Calculated properties

crystal & symmetry & method & remark & formation energy [eV/atom] & measured \\
\hline
Au4Al & P-421c & DFT-r2SCAN & - & -0.15 & - \\
Li2(BF4)F & I41/amd & DFT-r2SCAN & - & -3.15 & - \\
cesium hexafluoroaurate & R-3 & r2SCAN+rVV10 & - & -1.75 & - \\
PaUTi & P-6m2 & DFT-r2SCAN & - & -0.02 & - \\
Ag$_3$Pd & Pm-3m & DFT-PBEsol & - & -0.05 & - \\
CrB-type niobium monoboride & - & PET-OMat-S (machine-learned potential) & - & -0.76 & - \\
Ba1 P2 Se6 Sr1 & No. 4 & HSEsol & - & -1.15 & - \\
WFe$_2$B$_2$ & Pmc2$_1$ & DFT-PBE & - & -0.33 & - \\
CsAgCl$_2$ & P4/mbm & r2SCAN+rVV10 & - & -1.47 & - \\
Cs$_4$Co$_2$Fe$_2$O$_9$ & C2 & r2SCAN+rVV10 & - & -1.59 & - \\
Sr$_2$InTaO$_6$ & P2$_1$/c & DFT-r2SCAN & - & -2.91 & - \\
PdSiTe & Pca2$_1$ & r2SCAN+rVV10 & - & -0.30 & - \\
lanthanum iodide & Pmmn & DFT-r2SCAN & - & -1.76 & LaI3 (Cmcm): formation enthalpy = -160 kcal/mol (298 K) \\
Tm$_2$Ir$_5$B$_4$ & Fmmm & DFT-r2SCAN & - & -0.83 & - \\
Au4Hg2Pb & R-3m & DFT-r2SCAN & - & 0.02 & - \\
Ba2LuNbO6 & I4/m & r2SCANh & - & -3.42 & - \\
LiAgIn2Te4 & I-4 & vdW-DF-C09 & - & -0.35 & - \\
bismuth chloride & Pnma & r2SCAN+D4 & - & -1.18 & BiCl3 (phase not stated): formation enthalpy = -379 kJ/mol (298 K) \\
MnFeS$_2$O$_8$ & C2/m & revTPSS & doubtful: it includes the strain energy of another functional's geometry & -1.31 & - \\
BiAlBr$_6$ & P-1 & r2SCAN+rVV10 & - & -1.03 & - \\
PbSnSe$_3$ & R3m & PET-OMAD-S (machine-learned potential) & doubtful: it includes the strain energy of another functional's geometry & -0.36 & - \\
ZnSbAs & Pna2$_1$ & r2SCAN+D4 & - & -0.14 & - \\
WTiO$_4$ & P2/c & DFT-PBE & - & -2.41 & - \\
LaSiP$_3$ & P2$_1$/c & DFT-r2SCAN & - & -0.87 & - \\